Q: What does r2SCAN meta-GGA give for FeNi6Pt12 (space group R-3)?
A: The volume of the conventional unit cell (hexagonal axes, 57 atoms) is 792.9 Å³.

Task: estimate the PET-OMAD-S (machine-learned potential) result for NaCaCdAs (space group #216).
Answer: volume of the conventional unit cell 378.2 Å³, number of formula units Z 4 and volume per atom 23.64 Å³